Within HSE06, CdGe2Br6 [C2/m] is found to have a calculated band gap of 3.23 eV.
Sr2Ni2GeN [Immm] was studied in r²SCAN, where its partial DOS of Sr 4d states at EF per eV and Sr atom equals 0.25, its partial DOS of Ni 3d states at EF per eV and Ni atom equals 0.71, its partial DOS of Ge 4s states at EF per eV and Ge atom equals 0.030, its partial DOS of Ge 4p states at EF per eV and Ge atom equals 0.39 and its partial DOS of N 2p states at EF per eV and N atom equals 0.47.
Y3IrPt2Sn3 [P-62m] was studied in r²SCAN, where its 450 nm reflectance equals 44 %, its 550 nm reflectance equals 47 %, its 633 nm reflectance equals 48 % and its 650 nm reflectance equals 48 %.
Within r2SCAN shifted to the HSE06 gap + spin-orbit coupling, Rb2Hg3Te2 [C2/m] is found to have a refractive index in the long-wavelength limit of 3.39, an ε∞ of 11.5, a n(589 nm) of 3.43, an optical anisotropy Δn in the long-wavelength limit of 0.403, a Δn at 589 nm of 0.925 and an E_onset (direct absorption, α = 1/μm) of 0.64 eV.
A H(i) center in RbCuPdSe5 [P2_1/m] was studied in the study of a defect (r2SCAN, against HSE06's band edges), where its formation energy of H_i⁺ at the VBM equals 0.46 eV and its defect formation energy for a midgap Fermi level, minimized over the allowed atomic chemical potentials equals 1.35 eV.
Within r2SCAN+rVV10, La3SnS2 [Immm] is found to have a ⟨q_Bader⟩(La) of 1.57 e, a ⟨q_Bader⟩(Sn) of -1.73 e and a ⟨q_Bader⟩(S) of -1.49 e.
Within r²SCAN, NaMgAs [P4/nmm] is found to have a formation energy from the elements of -0.79 eV atom⁻¹.
Within r²SCAN, InAl3N4 [Pc] is found to have a formation energy from the elements of -1.21 eV atom⁻¹.